Nb<sub>4</sub>RhPt<sub>3</sub> in C2/m
functional: DFT (r2SCAN)
electronic density of states at the Fermi level N(E<sub>F</sub>): 0.58 per eV per atom

K<sub>2</sub>GeF<sub>6</sub> in P-3m1, V<sub>F</sub> defect
functional: hybrid DFT (HSE06)
(+/0) donor level above the valence band: 5.78 eV
(+/0) donor level below the conduction band: 2.96 eV
(0/-) acceptor level above the valence band: 6.19 eV
(0/-) acceptor level below the conduction band: 2.55 eV

Bi<sub>2</sub>Sb<sub>2</sub>Te<sub>3</sub> in R-3m
functional: r²SCAN+rVV10
cell volume per atom: 33.6 Å3/atom

Y<sub>8</sub>Zn<sub>2</sub>S in C2/m
functional: DFT (r2SCAN)
average volume of yttrium atoms by Bader partitioning: 26.2 Å3
average volume of zinc atoms by Bader partitioning: 35.5 Å3
average volume of sulfur atoms by Bader partitioning: 27.2 Å3